At the DFT (r2SCAN) level, HoAu4 (I4/m) (remark: 4f levels left out) shows a calculated band gap with SOC of 0.00 eV. According to hybrid DFT (HSE06), AgRbS₃ (C2/c) has a calculated smallest direct gap of 2.39 eV and a calculated band gap with SOC of 1.96 eV.